Simulation summary

r2SCAN+rVV10 predicts that PaPm2Cs2Se6 [C2/m] has a μ_net without 4f moments of 1 μB per formula unit and a non-4f contribution to the magnetisation of 0.029 T.
r2SCAN+rVV10 gives Cs2Er2PaS6 [C2/m] a μ_net without 4f moments of 1 μB per formula unit and a non-4f contribution to the magnetisation of 0.034 T.
r2SCAN+rVV10 gives Bi5MnNd3 [P63/mcm] a μ_net without 4f moments of 3.87 μB per formula unit, a non-4f contribution to the magnetisation of 0.17 T and a percentage spin polarisation at EF without 4f moments of 30.
r2SCAN predicts that NdMgNi4H4 [Pmn21] has a μ_net without 4f moments of 0.00 μB per formula unit.
r2SCAN+U+rVV10 gives CsSmMnBr6 [P312] a μ_net without 4f moments of 5 μB per formula unit and a non-4f contribution to the magnetisation of 0.17 T.
r2SCAN gives PuTb6O12 [R-3] a μ_net without 4f moments of 2 μB per formula unit and a non-4f contribution to the magnetisation of 0.087 T.